Calculated properties

Within r²SCAN, YScIn [P63/mmc] is found to have a unit cell volume (Z = 2) of 154.6 Å³.
Within r2SCAN+D3(BJ), InGaSeTe [P-6m2] is found to have a unit cell volume of 238.1 Å³ and a number of formula units Z of 2.
TiS5 [Cmcm] was studied in r2SCAN+rVV10, where its unit cell volume (Z = 4) equals 487.2 Å³.
Within vdW-DF-cx, Mg2Hg3SeTe4 [R3m] is found to have a unit cell volume (hexagonal axes, 30 atoms) of 980.3 Å³.
Sr2RhAl [R3m] was studied in PBEsol, where its unit cell volume (hexagonal axes) equals 383.8 Å³ and its number of atoms in the cell equals 12.
CsPtO6I [P312] was studied in TM, where its unit cell volume (Z = 1) equals 158.9 Å³.
Within r2SCAN+D3(BJ)-ATM, InGaAl3P5 [Imm2] is found to have a unit cell volume of 424.6 Å³ and a number of formula units Z of 2.
Mg3Zn3S5Se [P3m1] was studied in PBEsol, where its unit cell volume (Z = 1) equals 256.9 Å³.
Within r²SCAN, IrPb [Cmcm] is found to have a unit cell volume (8 atoms) of 168.1 Å³ and a volume per atom of 21.01 Å³.
Ta2Ni8Cu2Zn5Al3 [P4mm] was studied in r²SCAN, where its unit cell volume (20 atoms) equals 248.4 Å³.
Within r²SCAN, Y3ZnCu2 [P4/mmm] is found to have a unit cell volume (Z = 1) of 128.3 Å³.
Be4Mg3Se2Te5 [R3m] was studied in PBEsol, where its unit cell volume (hexagonal axes, Z = 3) equals 1039 Å³.